Simulation summary

1. Rb3La2NpTe6 (C2/m, monoclinic): r2SCAN+rVV10 volume of the unit cell (24 atoms) 957.8 Å³
2. GaAlO3 (Cm): SevenNet-0 (machine-learned potential) volume of the conventional unit cell 205.3 Å³, number of formula units Z 4
3. Cd3ZnSTe3 (P3m1): BEEF-vdW unit cell volume 261.8 Å³, number of formula units Z 1, volume per atom 32.72 Å³
4. ordered GaAs0.6Sb0.4 (Cm, monoclinic): DFT (PBE) volume of the unit cell 525.4 Å³, number of atoms in the cell 20
5. Pb4SnTe5 (Immm): SevenNet-l3i5 (machine-learned potential) unit cell volume 698.6 Å³, number of formula units Z 2
6. CsNa2Cl3·2H2O (C2/c, monoclinic): r2SCAN meta-GGA volume of the unit cell 836.6 Å³, number of formula units Z 4
7. double perovskite Ba2YBiO6: SevenNet-0 (machine-learned potential) unit-cell volume 664.0 Å³, number of atoms in the cell 40
8. MgCoO2 (Cm, monoclinic): rigid-ion Morse (force field) unit cell volume (24 atoms) 288.5 Å³, volume per atom 12.02 Å³
9. In8C (P4_2/mcm, tetragonal): r2SCAN meta-GGA unit-cell volume 914.8 Å³, number of formula units Z 4, volume per atom 25.41 Å³
10. ThCu2Si2 (P4/nmm): PET-MAD-S 1.6 (machine-learned potential) unit cell volume (Z = 2) 164.8 Å³
11. NaLaPb2O6 (Amm2, orthorhombic): DFT (PBE) volume of the conventional unit cell (20 atoms) 317.0 Å³
12. BaFe9P5 (P63/mmc): DFT (PBE) volume of the conventional unit cell 396.6 Å³, number of atoms in the cell 30
13. InFeO3 (R-3, rhombohedral): SevenNet-0 (machine-learned potential) volume of the unit cell (hexagonal axes) 358.1 Å³, number of atoms in the cell 30
14. SnGeSi14 (Amm2): PET-MAD-S 1.6 (machine-learned potential) cell volume V 675.7 Å³, number of formula units Z 2
15. TiCo2Rh (P4/mmm, tetragonal): r2SCAN meta-GGA unit cell volume (Z = 1) 50.88 Å³
16. ZrSSe (C2/m, monoclinic): PBE+D3(BJ) volume of the unit cell 278.9 Å³, number of formula units Z 4